First-principles data

Crystal & Symmetry & System & Method & Remark & Result \\
\hline
orthorhombic Ag3TaTe2Se2 & Cmm2, #35 & CB electrons & r²SCAN + SOC & - & (PF/τ)_max (300 K) 12 ×10¹⁰ W/(m K² s); (PF/τ)_max (600 K) 19 ×10¹⁰ W/(m K² s); (PF/τ)_max (900 K) 20 ×10¹⁰ W/(m K² s) \\
Sr3Sc(BO3)3 & R-3 & holes & r²SCAN + SOC & The holes are so heavy that they may hop rather than move in bands, which the calculation assumes & (PF/τ)_max (300 K) 8.6 ×10¹⁰ W/(m K² s); (PF/τ)_max (600 K) 8.4 ×10¹⁰ W/(m K² s); (PF/τ)_max (900 K) 7.7 ×10¹⁰ W/(m K² s) \\
tetragonal In2SnTe & I-42d, #122 & hole-type charge carriers & HSE06 + SOC & - & maximum power factor divided by relaxation time at room temperature with a Seebeck coefficient magnitude of at least 100 μV/K 5.0 ×10¹⁰ W/(m K² s); maximum power factor divided by relaxation time at 600 K with a Seebeck coefficient magnitude of at least 100 μV/K 17 ×10¹⁰ W/(m K² s) \\
monoclinic BaPt4As6 & C2/c, #15 & hole-type charge carriers & r²SCAN + SOC & The undoped crystal's own electrons and holes change the coefficient by 10 μV/K or more up to 10¹⁸ per cm³ at 600 K and up to 10¹⁹ at 900 K, and the second set's often at heavier doping and lower temperature too. Those values, of which some even have their sign reversed, hang on the gap, and on giving electrons and holes the same relaxation time. r2SCAN usually makes a gap too narrow. HSE06 gives these bands a gap of 0.64 eV & maximum power factor divided by relaxation time at room temperature with a Seebeck coefficient magnitude of at least 100 μV/K 14 ×10¹⁰ W/(m K² s) \\
rhombohedral thallium chlorate & R3m, #160 & CB electrons & r²SCAN + SOC & - & (PF/τ)_max (300 K) 24 ×10¹⁰ W/(m K² s); (PF/τ)_max (600 K) 57 ×10¹⁰ W/(m K² s); (PF/τ)_max (900 K) 78 ×10¹⁰ W/(m K² s) \\
tetragonal La2Cu2O2SeS & P4mm, #99 & hole-type charge carriers & r²SCAN + SOC & - & (PF/τ)_max (300 K) 11 ×10¹⁰ W/(m K² s); (PF/τ)_max (600 K) 24 ×10¹⁰ W/(m K² s); (PF/τ)_max (900 K) 34 ×10¹⁰ W/(m K² s) \\
tetragonal magnesium indium oxide & P4122, #91 & CB electrons & HSE06 + SOC & - & (PF/τ)_max (600 K) 5.8 ×10¹⁰ W/(m K² s); (PF/τ)_max (900 K) 11 ×10¹⁰ W/(m K² s) \\
rhombohedral Ti2Ru3As2 & R3m, #160 & hole-type charge carriers & r²SCAN + SOC & The undoped crystal's own electrons and holes change the coefficient by 10 μV/K or more up to 10¹⁸ per cm³ at 600 K and up to 10¹⁹ at 900 K, and the second set's often at heavier doping and lower temperature too. Those values hang on the gap, and on giving electrons and holes the same relaxation time. r2SCAN usually makes a gap too narrow. HSE06 gives these bands a gap of 0.86 eV & (PF/τ)_max (300 K) 8.0 ×10¹⁰ W/(m K² s); (PF/τ)_max (600 K) 26 ×10¹⁰ W/(m K² s); (PF/τ)_max (900 K) 47 ×10¹⁰ W/(m K² s) \\
Sr3LaP3 & P213 & holes & HSE06 + SOC & - & maximum power factor divided by relaxation time at room temperature with a Seebeck coefficient magnitude of at least 100 μV/K 5.9 ×10¹⁰ W/(m K² s) \\
tetragonal CuInSiTe4 & I-4, #82 & CB electrons & r²SCAN + SOC & The undoped crystal's own electrons and holes change the coefficient by 10 μV/K or more up to 10¹⁸ per cm³ at 900 K, and the second set's often at heavier doping and lower temperature too. Those values hang on the gap, and on giving electrons and holes the same relaxation time. r2SCAN usually makes a gap too narrow. HSE06 gives these bands a gap of 1.51 eV & (PF/τ)_max (300 K) 12 ×10¹⁰ W/(m K² s); (PF/τ)_max (600 K) 36 ×10¹⁰ W/(m K² s); (PF/τ)_max (900 K) 59 ×10¹⁰ W/(m K² s) \\
tetragonal CaAg2F8 & I422, #97 & CB electrons & r²SCAN + SOC & - & (PF/τ)_max (300 K) 17 ×10¹⁰ W/(m K² s); (PF/τ)_max (600 K) 24 ×10¹⁰ W/(m K² s); (PF/τ)_max (900 K) 23 ×10¹⁰ W/(m K² s) \\
monoclinic FePTe & P21/c, #14 & hole-type charge carriers & r²SCAN + SOC & The undoped crystal's own electrons and holes change the coefficient by 10 μV/K or more up to 10¹⁹ per cm³ at 900 K, and the second set's often at heavier doping and lower temperature too. Those values, of which some even have their sign reversed, hang on the gap, and on giving electrons and holes the same relaxation time. r2SCAN usually makes a gap too narrow & (PF/τ)_max (300 K) 20 ×10¹⁰ W/(m K² s); (PF/τ)_max (600 K) 25 ×10¹⁰ W/(m K² s); (PF/τ)_max (900 K) 25 ×10¹⁰ W/(m K² s) \\
HoN & Fm-3m & electrons & r²SCAN + SOC & The undoped crystal's own electrons and holes change the coefficient by 10 μV/K or more up to 10¹⁸ per cm³ at 600 K and up to 10¹⁹ at 900 K, and the second set's often at heavier doping and lower temperature too. Those values hang on the gap, and on giving electrons and holes the same relaxation time. r2SCAN usually makes a gap too narrow. In the DFT code and without spin-orbit coupling, HSE06 gives these bands a gap of 0.89 eV & (PF/τ)_max (300 K) 8.8 ×10¹⁰ W/(m K² s); (PF/τ)_max (600 K) 24 ×10¹⁰ W/(m K² s); (PF/τ)_max (900 K) 42 ×10¹⁰ W/(m K² s) \\
tetragonal HgZnTe2 & I-42d, #122 & CB electrons & HSE06 + SOC & - & maximum power factor divided by relaxation time at 900 K with a Seebeck coefficient magnitude of at least 100 μV/K 4.9 ×10¹⁰ W/(m K² s) \\
orthorhombic LiCaSb & Pnma, #62 & CB electrons & r²SCAN + SOC & The undoped crystal's own electrons and holes change the coefficient by 10 μV/K or more up to 10¹⁸ per cm³ at 900 K, and the second set's often at heavier doping and lower temperature too. Those values hang on the gap, and on giving electrons and holes the same relaxation time. r2SCAN usually makes a gap too narrow. HSE06 gives these bands a gap of 1.06 eV & (PF/τ)_max (300 K) 14 ×10¹⁰ W/(m K² s); (PF/τ)_max (600 K) 37 ×10¹⁰ W/(m K² s); (PF/τ)_max (900 K) 60 ×10¹⁰ W/(m K² s) \\
orthorhombic CaSn4Te5 & Immm, #71 & hole-type charge carriers & r²SCAN + SOC & The undoped crystal's own electrons and holes change the coefficient by 10 μV/K or more up to 10¹⁸ per cm³ at 600 K and up to 10¹⁹ at 900 K, and the second set's often at heavier doping and lower temperature too. Those values hang on the gap, and on giving electrons and holes the same relaxation time. r2SCAN usually makes a gap too narrow. HSE06 gives these bands a gap of 0.40 eV & maximum power factor divided by relaxation time at room temperature with a Seebeck coefficient magnitude of at least 100 μV/K 2.3 ×10¹⁰ W/(m K² s) \\
monoclinic ZnSeO3·H2O & P21/c, #14 & CB electrons & HSE06 + SOC & - & (PF/τ)_max (300 K) 12 ×10¹⁰ W/(m K² s); (PF/τ)_max (600 K) 17 ×10¹⁰ W/(m K² s); (PF/τ)_max (900 K) 18 ×10¹⁰ W/(m K² s) \\
BaSr3Bi4O12 & P1 & electrons & r²SCAN + SOC & The undoped crystal's own electrons and holes change the coefficient by 10 μV/K or more up to 10¹⁸ per cm³ at 600 K and up to 10¹⁹ at 900 K, and the second set's often at heavier doping and lower temperature too. Those values hang on the gap, and on giving electrons and holes the same relaxation time. r2SCAN usually makes a gap too narrow. HSE06 gives these bands a gap of 0.96 eV & (PF/τ)_max (300 K) 6.1 ×10¹⁰ W/(m K² s); (PF/τ)_max (600 K) 21 ×10¹⁰ W/(m K² s); (PF/τ)_max (900 K) 40 ×10¹⁰ W/(m K² s) \\
hexagonal BaZnOTe & P63mc, #186 & CB electrons & r²SCAN + SOC & - & maximum power factor divided by relaxation time at room temperature with a Seebeck coefficient magnitude of at least 100 μV/K 15 ×10¹⁰ W/(m K² s) \\
monoclinic K2C2O4·H2O & C2/c, #15 & hole-type charge carriers & HSE06 + SOC & The holes are so heavy that they may hop rather than move in bands, which the calculation assumes & (PF/τ)_max (600 K) 5.0 ×10¹⁰ W/(m K² s); (PF/τ)_max (900 K) 4.9 ×10¹⁰ W/(m K² s) \\
tetragonal indium vanadate & I41/amd, #141 & CB electrons & r²SCAN + SOC & - & (PF/τ)_max (300 K) 9.6 ×10¹⁰ W/(m K² s); (PF/τ)_max (600 K) 24 ×10¹⁰ W/(m K² s); (PF/τ)_max (900 K) 33 ×10¹⁰ W/(m K² s) \\
tetragonal YAgSe2 & P-421m, #113 & CB electrons & r²SCAN + SOC & - & maximum power factor divided by relaxation time at room temperature with a Seebeck coefficient magnitude of at least 100 μV/K 2.5 ×10¹⁰ W/(m K² s); maximum power factor divided by relaxation time at 600 K with a Seebeck coefficient magnitude of at least 100 μV/K 29 ×10¹⁰ W/(m K² s) \\
kesterite Cu2BeSnSe4 & - & hole-type charge carriers & r²SCAN + SOC & The undoped crystal's own electrons and holes change the coefficient by 10 μV/K or more up to 10¹⁸ per cm³ at 600 K and up to 10¹⁹ at 900 K, and the second set's often at heavier doping and lower temperature too. Those values, of which some even have their sign reversed, hang on the gap, and on giving electrons and holes the same relaxation time. r2SCAN usually makes a gap too narrow. HSE06 gives these bands a gap of 1.12 eV & (PF/τ)_max (300 K) 15 ×10¹⁰ W/(m K² s); (PF/τ)_max (600 K) 44 ×10¹⁰ W/(m K² s); (PF/τ)_max (900 K) 66 ×10¹⁰ W/(m K² s) \\
Ag2HgGeTe2S2 & Fmm2 & electrons & HSE06 + SOC & - & maximum power factor divided by relaxation time at room temperature with a Seebeck coefficient magnitude of at least 100 μV/K 1.2 ×10¹⁰ W/(m K² s); maximum power factor divided by relaxation time at 600 K with a Seebeck coefficient magnitude of at least 100 μV/K 6.4 ×10¹⁰ W/(m K² s); maximum power factor divided by relaxation time at 900 K with a Seebeck coefficient magnitude of at least 100 μV/K 19 ×10¹⁰ W/(m K² s) \\